* ScInAl₂N₄ (scandium indium aluminum nitride) (space group I4̄): DFT (LDA) volume of the unit cell 193.9 Å³, number of formula units Z 2
* ordered WS₀.₇₅Se₁.₂₅ (space group P3m1): PBE+D3(BJ) volume of the unit cell (12 atoms) 226.3 Å³
* β-OPb (space group Pbcm): r2SCAN+rVV10 volume of the unit cell (8 atoms) 153.9 Å³
* BaCd4S5 (space group P-4m2): r2SCAN+rVV10 volume of the unit cell (Z = 1) 254.6 Å³, volume per atom 25.46 Å³
* PtNi3 (space group Cmmm): EAM (force field) volume of the unit cell 91.90 Å³, number of atoms in the cell 8, volume per atom 11.49 Å³
* Pt-Sn compound PtSn₂ (space group Pnnm): DFT (LDA) volume of the unit cell (6 atoms) 134.0 Å³
* V₄O₉ (vanadium oxide) (space group Pnma): DFT-r2SCAN volume of the unit cell 600.6 Å³, number of formula units Z 4
* CdMgS₄Si (space group I4̄): r2SCAN+rVV10 volume of the unit cell (14 atoms) 331.0 Å³
* fluorite-type AuIn₂: DFT-PBEsol volume of the unit cell (Z = 4) 279.2 Å³, volume per atom 23.27 Å³
* HgSSe₂Zn₂ (space group I4̄m2): AM05 volume of the unit cell 286.8 Å³, number of atoms in the cell 12, volume per atom 23.90 Å³
* NbTa₂C₂ (niobium tantalum carbide) (space group R3̄m): DFT-PBEsol volume of the unit cell (hexagonal axes) 188.8 Å³, number of atoms in the cell 15
* ordered RhSb₁.₅P₁.₅ (space group R3̄): DFT-r2SCAN volume of the unit cell (hexagonal axes, 48 atoms) 986.4 Å³, volume per atom 20.55 Å³
* Y-Cu-Ga compound Y₂Cu₂Ga (space group Cmmm): PET-OMat-S (machine-learned potential) volume of the unit cell 199.6 Å³, number of atoms in the cell 10
* Pd-Cu-Mg compound PdCuMg₂ (space group P4/mmm): PET-OMAD-S (machine-learned potential) volume of the unit cell (4 atoms) 61.59 Å³
* TlAgTe (space group P63/mmc): r2SCAN+rVV10 volume of the unit cell (6 atoms) 175.0 Å³
* HgZn₂F₆ (mercury zinc fluoride) (space group P3̄1m): r2SCAN+rVV10 volume of the unit cell (9 atoms) 116.9 Å³
* gamma-CuBr (space group F-43m): r2SCAN0 volume of the unit cell 184.4 Å³, number of formula units Z 4
* CsRbMg₂F₆ (cesium rubidium magnesium fluoride) (space group Fm3̄m): DFT-r2SCAN volume of the unit cell 561.6 Å³, number of formula units Z 4
* Mg2NbN3 (space group C2/m): DFT-PBE volume of the unit cell 253.9 Å³, number of formula units Z 4
* AsBiPbRb₂Sn (space group Cm): DFT-HSE06 volume of the unit cell 1841 Å³, number of formula units Z 8
* Sn4Ge2Si3C3 (space group Cm): DFT-r2SCAN volume of the unit cell 471.4 Å³, number of atoms in the cell 24
* ordered In₀.₅Ga₀.₅As (space group I4̄2d): SCAN+rVV10 volume of the unit cell (16 atoms) 401.7 Å³
* F₆Hg₂Sb (space group Cmmm): r2SCAN+rVV10 volume of the unit cell (Z = 2) 307.4 Å³
* Mn5O8 (space group F-43m): DFT-PBE volume of the unit cell 553.3 Å³, number of formula units Z 4
* W₂MoC₃ (tungsten molybdenum carbide) (space group P6₃/mmc): DFT-r2SCAN volume of the unit cell (Z = 2) 125.3 Å³
* CsBe₄As₃ (cesium beryllium arsenide) (space group P4/mmm): DFT-PBEsol volume of the unit cell 146.5 Å³, number of formula units Z 1, volume per atom 18.31 Å³
* O₆P₂Pd (space group C2/c): DFT-r2SCAN volume of the unit cell 490.3 Å³, number of atoms in the cell 36
* Ba₃InAs₃ (barium indium arsenide) (space group Pnma): r2SCAN+rVV10 volume of the unit cell (28 atoms) 931.8 Å³
* Cu₄Si (copper silicide) (space group Cmcm): DFT-r2SCAN volume of the unit cell (Z = 12) 694.2 Å³
* Pd-Sn-Pb compound Pd₉SnPb₂ (space group P3̄m1): DFT-PBEsol volume of the unit cell (12 atoms) 194.5 Å³
* Li2InAlTe4 (space group I-4): HSE12 volume of the unit cell 502.4 Å³, number of formula units Z 2
* NbTiO₄ (niobium titanium oxide) (space group I4̄m2): MACE-MPA-0 (machine-learned potential) volume of the unit cell (12 atoms) 150.1 Å³